[r2SCAN+rVV10] nitratine (NaNO₃): ρ = 2.38 g cm⁻³, E_compound − E_competing phases = -255 meV atom⁻¹, E_coh = 3.94 eV/atom; vs experiment: density 2.26 g/cm³ (trigonal, single crystal), cohesive energy 1795.4 kJ/mol (enthalpy of atomisation at 298.15 K)
[r2SCAN+rVV10] TaPtTe₅ [Cmcm, no. 63]: ρ = 8.52 g cm⁻³, E_compound − E_competing phases = -9 meV atom⁻¹, E_coh = 4.24 eV/atom, density of states at the Fermi energy = 0.20 per eV per atom